Simulation summary

hexagonal Ag2K2SeTe (P-6m2) by MACE-MPA-0 (machine-learned potential) -> formation energy from the elements -0.68 eV atom⁻¹
PuCoAl (Amm2) by DFT (r2SCAN) -> intraband plasma frequency 1.30 eV, r.m.s. Fermi speed 1.41 ×10⁵ m/s, ρ0 × λ 44.8 ×10⁻¹⁶ Ω m², minimum plasma frequency 1.13 eV, maximum plasma energy ħω_p 1.58 eV, resistivity × MFP along the best axis 30.3 ×10⁻¹⁶ Ω m²
B substituting for Si at the ZrSi2(010)/Si(001) interface, 1.69·10¹⁴ at./cm² by DFT (r2SCAN) (remark: a lone dopant may differ; an idealized interface; this method failed its lab check) -> ΔφBn, doped minus clean interface 0.32 eV
monoclinic IrSnTe4 (C2/m), +4.5% [001] uniaxial strain by DFT (r2SCAN) -> density of states within about 0.2 eV of the Fermi energy 0.431 states/eV per atom, strain energy per atom 15.40 meV per atom, σ (uniaxial, tension positive) 3.837 GPa
orthorhombic CaO6SrTi2 (Pmc21) by DFT (r2SCAN) -> F_vib(50 K) 62 meV per atom, F_vib(100 K) 61 meV per atom, F_vib(200 K) 52 meV per atom, F_vib(298 K) 35 meV per atom, F_vib(600 K) -54 meV per atom, F_vib(1000 K) -228 meV per atom
VCrB3 (Cmcm) by DFT (r2SCAN) -> elastic stiffness C11 431 GPa, elastic stiffness C12 123 GPa, elastic stiffness C13 111 GPa, elastic stiffness C22 628 GPa, elastic stiffness C23 106 GPa, elastic stiffness C33 631 GPa
P4/nmm BiOI(001) on Cmc21 SrBi2Ta2O9(100) by r²SCAN+rVV10 with HSE06 band edges -> band offset VBM(BiOI) − VBM(SrBi2Ta2O9) 1.35 eV, band offset CBM(BiOI) − CBM(SrBi2Ta2O9) -0.378 eV
tetragonal BeGeN2 (I-42d), O_N, host decomposition products as atomic reservoirs by r²SCAN with HSE06 band edges -> formation energy (charge +1, Fermi level at VBM) -0.54 eV, formation energy (charge -1, Fermi level at VBM) 6.71 eV
P2O5(100) [Pnma] on a SiO2(01-11) [P3221] substrate by r²SCAN+rVV10 -> work of separation 0.55 J/m², shortest nearest-neighbour distance across the interface 1.57 Å, potential step due to the interface dipole 0.69 eV
monoclinic F12HgRb2Zn3 (P21/m) by hybrid DFT (HSE06) -> calculated energy gap for one spin direction 5.36 eV
Pd2RhSe4 (P-1) by DFT (r2SCAN) -> intraband plasma frequency 2.94 eV, r.m.s. Fermi speed 3.60 ×10⁵ m/s, ρ0 × λ 22.3 ×10⁻¹⁶ Ω m², minimum plasma frequency 2.67 eV, maximum plasma energy ħω_p 3.23 eV, resistivity × MFP along the best axis 19.8 ×10⁻¹⁶ Ω m²
spinel cadmium thioaluminate by hybrid DFT (HSE06) -> calculated energy gap 3.54 eV; vs experiment: CdAl2S4 (tetragonal, I-4): band gap = 4.2 eV (approximate)